Computed values

* Cu2Al6O5(BO3)4 [Cm]: r²SCAN rms vibrational amplitude of B in the a direction at 298 K 0.071 angstrom, root-mean-square displacement of boron atoms along b at 298 K 0.065 angstrom, u_rms of B along c at 298 K 0.071 angstrom, rms vibrational amplitude of O in the a direction at 298 K 0.080 angstrom, root-mean-square displacement of oxygen atoms along b at 298 K 0.069 angstrom, u_rms of O along c at 298 K 0.079 angstrom
* Mg2HgTe3 [Cc]: r²SCAN+rVV10 aa component of the lattice thermal conductivity tensor at 300 K (BTE with r2SCAN force constants) 1.28 W m-1 K-1, b-axis lattice thermal conductivity at 300 K from the Boltzmann transport equation with r2SCAN 1.01 W m-1 K-1, c-axis lattice thermal conductivity at 300 K from the Boltzmann transport equation with r2SCAN 1.27 W m-1 K-1, phonon mean free path at 50% cumulative lattice thermal conductivity at 300 K (BTE, r2SCAN) 79.4 nm, direction-averaged phonon thermal conductivity of the isotopically pure crystal at 300 K from the Boltzmann transport equation with r2SCAN 1.20 W m-1 K-1, relative weight of four-phonon processes in the scattering of heat-conducting phonons at 300 K (r2SCAN Boltzmann transport) 24.7 %
* SrLa2Zn3 [P4/mmm]: PBEsol density of electronic states g(E) within roughly 0.2 eV on either side of the Fermi level 0.815 states/eV per atom, Hill shear modulus 25.40 GPa, Young's modulus E in the Hill approximation 63.63 GPa, single-crystal elastic constant C11 65.60 GPa, single-crystal elastic constant C12 33.04 GPa, single-crystal elastic constant C13 29.69 GPa
* Rb3PbIn3O8 [R-3m]: r²SCAN in-plane (ab) electron effective mass 0.34 mₑ, electron mass parallel to the c-axis 0.54 mₑ
* Cmcm Nb2B3(010) on F-43m ZnS(110): r²SCAN+rVV10 shortest distance across the interface 2.49 angstrom, interfacial dipole -0.570 eV
* monolayer PbI2 stacked on monolayer PtSeTe: r²SCAN+rVV10 with HSE06 band edges (remark: this method failed a lab check: barrier for holes) ΔEv (PtSeTe relative to PbI2) 1.968 eV
* a-SiO2–W3Tc interface: r²SCAN (remark: a learned potential made the glass) gate electrode EWF 4.299 eV, Φm,vac (separated metal slab) 4.339 eV
* W2AlB [P6_3/mmc]: r²SCAN Vzz(W) 10.1 ×10²¹ V/m², (Vxx − Vyy)/Vzz at the W site 0.00, Vzz(Al) -3.58 ×10²¹ V/m², (Vxx − Vyy)/Vzz at the Al site 0.00, unsigned quadrupole coupling constant (QCC) of Al 12.7 MHz, maximum aluminum nuclear quadrupole resonance (NQR) frequency 3.80 MHz
* moskvinite KNa2YSi6O15, for T = 600 K: r²SCAN wavenumber below which vibrational modes carry 50% of the heat current 53 1/cm
* orthorhombic antiperovskite Ba3SiO, (001) surface plane, top layer 2 Ba, then Ba: r²SCAN+rVV10 energy of the lowest unoccupied surface state below the CBM 0.10 eV, average surface stress (fxx + fyy)/2 (positive in tension) 0.8 N/m
* SrVHTeO6 [P2_1/c], (100) surface plane, top layer SrHO, then O: r²SCAN height of occupied surface states above the valence-band maximum (VBM) 0.35 eV, average surface stress (fxx + fyy)/2 (positive in tension) 1.1 N/m
* Mg2V3O8 [C2/m], (100) surface plane, top layer Mg, then 2 O: r²SCAN+U average surface stress (fxx + fyy)/2 (positive in tension) -3.4 N/m